Calculated properties

Sc2Si3Ge (#6)
functional: PBEsol
remark: doubtful: it relaxed to a cell whose proportions differ from the given one's by over 8%
volume of the conventional unit cell (6 atoms): 99.75 Å³
volume per atom: 16.63 Å³

ZnCuN (#216)
functional: MACE-MPA-0 (machine-learned potential)
unit cell volume: 136.0 Å³
number of formula units Z: 4
volume per atom: 11.33 Å³

IrTaCa (#129)
functional: PBEsol
unit cell volume (6 atoms): 137.5 Å³
volume per atom: 22.91 Å³

TlAg2Ba (#51)
functional: r2SCAN
volume of the conventional unit cell (8 atoms): 222.3 Å³
volume per atom: 27.79 Å³

MgSc2S4 (Cmcm)
functional: r2SCAN
unit cell volume: 550.2 Å³
number of formula units Z: 4

Ti5W (#12)
functional: HSE12s
cell volume: 202.9 Å³
number of formula units Z: 2

ZnMgSSe (#186)
functional: PET-OMat-S (machine-learned potential)
cell volume V: 187.4 Å³
number of atoms in the cell: 8

GeSe (#29)
functional: r2SCAN+D4
volume of the conventional unit cell: 190.3 Å³
number of atoms in the cell: 8

K4HgCS (R3m)
functional: PBEsol
volume of the conventional unit cell (hexagonal axes): 626.3 Å³
number of formula units Z: 3

Mo2FeB2 (P4/mbm)
functional: LDA
unit cell volume: 99.90 Å³
number of atoms in the cell: 10

Pt3Ni2Ag (P4/mmm)
functional: EAM (force field)
conventional cell volume: 81.71 Å³
number of formula units Z: 1

NbTaN2 (#150)
functional: PBEsol
unit cell volume: 134.5 Å³
number of formula units Z: 3

InAgSe2 (#156)
functional: r2SCAN
unit cell volume: 113.6 Å³
number of formula units Z: 1
volume per atom: 28.39 Å³

Ga3YN4 (R3m)
functional: PBEsol
cell volume (hexagonal axes, Z = 3): 308.6 Å³
volume per atom: 12.86 Å³

WNbO4 (#6)
functional: vdW-DF2
conventional cell volume (Z = 1): 77.10 Å³

KPF6 (P4/nmm)
functional: r2SCAN+rVV10
volume of the conventional unit cell (Z = 2): 227.0 Å³

Pd8WNb (#83)
functional: TM
conventional cell volume: 148.7 Å³
number of formula units Z: 1

PdNiZr4P2 (#6)
functional: r2SCAN
unit cell volume (Z = 1): 139.6 Å³
volume per atom: 17.45 Å³

HfTa2Si6 (C222)
functional: PBEsol
cell volume V (18 atoms): 265.3 Å³
volume per atom: 14.74 Å³

BiSrBa (#44)
functional: PBE
unit-cell volume (12 atoms): 521.3 Å³

Zr2CSe (R3m)
functional: r2SCAN
cell volume (hexagonal axes): 197.6 Å³
number of atoms in the cell: 12

TiO2 (#137)
functional: PET-OMat-S (machine-learned potential)
cell volume V: 61.01 Å³
number of atoms in the cell: 6

CdGeBi2 (I-42d)
functional: r2SCAN
conventional cell volume: 557.4 Å³
number of atoms in the cell: 16

Al3AgIn2Ti2 (#47)
functional: PBEsol
unit-cell volume (8 atoms): 136.9 Å³